Calculated properties

F₃Fr₂Tl [Cmcm] by HSE06 → computed bandgap energy 3.57 eV
Ti2Ag [I4/mmm], -2% uniaxial strain along [100] by LDA → lowest zone-centre optic mode frequency (negative when imaginary) 128.1 cm-1
Au₂SrZn₃ [C2/m] by r2SCAN → small-sphere absorption in water over the 400–700 nm range 19 μm²/μm³, small-sphere absorption in water over the 700–1350 nm range 3.1 μm²/μm³
D019 Mg₃Y by PBEsol → formation enthalpy -0.08 eV/atom
C₇H₁₇Br₂MnNO₄ [P2₁] by r2SCAN+rVV10 shifted to the HSE06 gap → principal refractive index at 589 nm (12° from a) 1.62, refractive index at 589 nm at 13° to the c axis 1.65, real part of the refractive index for E ∥ b at 589 nm 1.65
Pd₂Sr₃Zn₄ [C2/m] by r2SCAN → incompressibility 43 GPa
Ca₄GeN₈Sn₃ [R-3m] by r2SCAN → phonon contribution to the Helmholtz free energy (T = 50 K) 62 meV/atom, phonon contribution to the Helmholtz free energy (T = 100 K) 60 meV/atom, phonon contribution to the Helmholtz free energy (T = 200 K) 52 meV/atom, phonon contribution to the Helmholtz free energy (T = 298 K) 36 meV/atom, phonon contribution to the Helmholtz free energy (T = 600 K) -52 meV/atom, phonon contribution to the Helmholtz free energy (T = 1000 K) -223 meV/atom
orthorhombic NdCoO3 [Pnma], at 300 K by r2SCAN+U → lattice component of thermal conductivity (κ_l) 6.5 W/m-K, isotopically pure κ_ph 6.6 W/m-K, lattice thermal conductivity κ_L for 100 nm grains 4.0 W/m-K, phononic thermal diffusivity 2.2 mm²/s, C_V 2.96 MJ/(m³ K), anharmonic phonon line width in % of frequency (heat-capacity-weighted average) 2.1